formula & symmetry & case & method & remark & result \\
\hline
Ba4ClHN2 & R-3m, no. 166 & - & evGW0@r²SCAN & - & calculated energy gap 1.91 eV \\
C16H14ClNO4 & P-1 & - & r²SCAN+rVV10 & - & energy above the ground-state hull 256 meV/atom; E_coh per atom 5.06 eV/atom; mass density 1.53 g/cc \\
CuInAl4Se8 & C2 & - & r²SCAN & signs depend on the cell's orientation & piezoelectric matrix element e34 (stress-charge form) -0.12 C m⁻²; piezoelectric matrix element e36 (stress-charge form) -0.03 C m⁻² \\
FeO8RbS2 & P-3, no. 147 & Cl_O center (4-fold site), 1/24 substitution & r²SCAN & not the ground state & cell length a 4.956 Å; c lattice constant 8.427 Å; mean separation between the doped site and its nearest neighbour (NN) 2.073 Å; volume change per atom 4.822 % \\
GeHgLi2O4 & I-42m, no. 121 & - & r²SCAN & - & principal component of the electric field gradient at the lithium site 0.099 ×10²¹ V/m²; EFG asymmetry (Li) 0.00; magnitude of CQ(Li) 0.096 MHz; highest pure quadrupole resonance frequency of lithium 0.048 MHz; EFG asymmetry (Ge) 0.00 \\
Ni2Si2Ti & I4/mmm, no. 139 & - & r²SCAN & - & bulk modulus of elasticity 177 GPa \\
GeIrPr & Pnma, no. 62 & - & r²SCAN & - & electronic DOS at the Fermi energy 0.37 per eV per atom \\
BiMg5Sn4 & P4/mmm, no. 123 & - & r²SCAN & - & abs. cross section per particle volume (small sphere in water, 400–700 nm) 11 μm²/μm³; abs. cross section per particle volume (small sphere in water, 700–1350 nm) 2.9 μm²/μm³ \\
Ba2GeSe2Te2 & P21/m, no. 11 & Va_Ge center & HSE & - & ε(+2/+1) − Ev 0.55 eV; Ec − ε(+2/+1) 1.00 eV; ε(+1/0) − Ev 0.62 eV; Ec − ε(+1/0) 0.93 eV; ε(0/-2) − Ev 1.18 eV; Ec − ε(0/-2) 0.38 eV \\
K2Cd2W2Te4Br3Cl3 & P-1 & - & r²SCAN+rVV10 & - & mass density 5.50 g/cc; formation energy with respect to competing phases 46 meV/atom; E_coh per atom 3.48 eV/atom; DOS(EF) 0.04 per eV per atom \\
Ca2Ge3Ni & Fmmm, no. 69 & - & r²SCAN & - & worst-axis resistivity scaling figure of merit ρ0 × λ 39.5 ×10⁻¹⁶ Ω m² \\
ordered Hf0.875Zr0.125O2 & P1, no. 1 & Al_Zr center, under the most favorable growth conditions for the defect & r²SCAN with HSE06 band edges & further charges may be stable & defect formation enthalpy with the Fermi energy at midgap 0.71 eV \\